Computed values

With r2SCAN, we obtain for K4V(CN)6 [P21/c] a volume of the unit cell of 1309 Å³, a number of atoms in the cell of 68 and a volume per atom of 19.25 Å³.